hexagonal intermetallic LiPd2Ag2 (P63/mmc) by r2SCAN meta-GGA -> cell volume (10 atoms) 153.6 Å³
rhombohedral Sn3Ge3N8 (R3) by DFT (PBEsol) -> conventional cell volume (hexagonal axes) 547.2 Å³, number of formula units Z 3, volume per atom 13.03 Å³
monoclinic intermetallic La2IrAuGa (P21/m) by r2SCAN meta-GGA -> volume of the unit cell 242.6 Å³, number of atoms in the cell 10
orthorhombic cesium manganese titanium fluoride (CsMnTiF6) (Imma) by PBE+U -> cell volume 639.0 Å³, number of formula units Z 4